When Zn2AlSb(OH)12 (P-3) is calculated with r2SCAN+rVV10, the number of electrons in occupied 3d states per Zn atom is 10, the normalized first moment of the occupied Zn 3d projected density of states about the VBM is -3.87 eV, the number of electrons in occupied 3p states per Al atom is 0.7, the normalized first moment of the occupied Al 3p projected density of states about the VBM is -4.83 eV, the number of electrons in occupied 5s states per Sb atom is 0.7 and the normalized first moment of the occupied Sb 5s projected density of states about the VBM is -9.59 eV.

When Ni₅IrTe₁₂ (No. 12) is calculated with r2SCAN+rVV10, the number of electrons in occupied 5p states per Te atom is 4.2 and the occupied Te 5p band center relative to the Fermi level is -3.54 eV.

We ran r2SCAN meta-GGA on RhPdCuZn (No. 216) and found that its number of electrons in occupied 3d states per Zn atom is 10 and its occupied Zn 3d band center relative to the Fermi level is -6.79 eV.

When Ni2Bi3 (R-3c) is calculated with r2SCAN meta-GGA, the number of electrons in occupied 3d states per Ni atom is 8.9, the occupied Ni 3d band center relative to the Fermi level is -1.94 eV, the number of electrons in occupied 6s states per Bi atom is 1.9, the occupied Bi 6s band center relative to the Fermi level is -11.13 eV, the number of electrons in occupied 6p states per Bi atom is 3.3 and the occupied Bi 6p band center relative to the Fermi level is -3.18 eV.

We ran r2SCAN meta-GGA on Nb₂Ni₉Au (No. 123) and found that its number of electrons in occupied 4d states per Nb atom is 4.4, its occupied Nb 4d band center relative to the Fermi level is -3.61 eV, its number of electrons in occupied 3d states per Ni atom is 8.8, its occupied Ni 3d band center relative to the Fermi level is -2.13 eV, its number of electrons in occupied 5d states per Au atom is 9.7 and its occupied Au 5d band center relative to the Fermi level is -5.06 eV.

We ran r2SCAN+U on Tl₃UF₈ (No. 139) and found that its number of electrons in occupied 6s states per Tl atom is 1.9, its normalized first moment of the occupied Tl 6s projected density of states about the VBM is -2.49 eV, its number of electrons in occupied 6p states per Tl atom is 0.4, its normalized first moment of the occupied Tl 6p projected density of states about the VBM is -4.01 eV, its number of electrons in occupied 6d states per U atom is 1.3 and its normalized first moment of the occupied U 6d projected density of states about the VBM is -4.94 eV.

When C₁₀H₁₀F₄N₃NbO (No. 9) is calculated with r2SCAN+rVV10, the number of electrons in occupied 4d states per Nb atom is 2.3, the normalized first moment of the occupied Nb 4d projected density of states about the VBM is -5.19 eV, the number of electrons in occupied 2p states per C atom is 2.7, the normalized first moment of the occupied C 2p projected density of states about the VBM is -5.18 eV, the number of electrons in occupied 2p states per O atom is 4.8 and the normalized first moment of the occupied O 2p projected density of states about the VBM is -2.97 eV.

When La₂Zn₃Al₆ (No. 189) is calculated with r2SCAN meta-GGA, the number of electrons in occupied 5d states per La atom is 2.5, the occupied La 5d band center relative to the Fermi level is -2.08 eV, the number of electrons in occupied 4f states per La atom is 0.1, the occupied La 4f band center relative to the Fermi level is -1.58 eV, the number of electrons in occupied 3d states per Zn atom is 9.9 and the occupied Zn 3d band center relative to the Fermi level is -7.63 eV.

When LiTlSnBr6 (P-31c) is calculated with r2SCAN+rVV10, the number of electrons in occupied 4p states per Br atom is 5.4 and the normalized first moment of the occupied Br 4p projected density of states about the VBM is -1.84 eV.

When Fr3Pu2Cl8 (P-1) is calculated with r2SCAN+U, the number of electrons in occupied 6d states per Pu atom is 1.3, the number of electrons in occupied 5f states per Pu atom is 5.6, the normalized first moment of the occupied Pu 5f projected density of states about the VBM is -1.30 eV, the number of electrons in occupied 3p states per Cl atom is 5.5 and the normalized first moment of the occupied Cl 3p projected density of states about the VBM is -4.88 eV.

When Y₂Ni₃Ge₂ (No. 12) is calculated with r2SCAN meta-GGA, the number of electrons in occupied 4d states per Y atom is 2.2, the occupied Y 4d band center relative to the Fermi level is -2.33 eV, the number of electrons in occupied 3d states per Ni atom is 8.9, the occupied Ni 3d band center relative to the Fermi level is -1.81 eV, the number of electrons in occupied 4s states per Ge atom is 1.4 and the occupied Ge 4s band center relative to the Fermi level is -9.15 eV.

We ran r2SCAN meta-GGA on Li₂Ag₂Au₂InAl (No. 115) and found that its number of electrons in occupied 4d states per Ag atom is 9.8, its occupied Ag 4d band center relative to the Fermi level is -5.31 eV, its number of electrons in occupied 5d states per Au atom is 9.7, its occupied Au 5d band center relative to the Fermi level is -5.02 eV, its number of electrons in occupied 5s states per In atom is 1.4 and its occupied In 5s band center relative to the Fermi level is -5.98 eV.